Calculated properties

According to r²SCAN+rVV10, amorphous Si72N6H22 (at.%, ρ = 1.981 g/cm³) (remark: a learned potential made the glass) has a hydrostatic pressure of -0.1 GPa.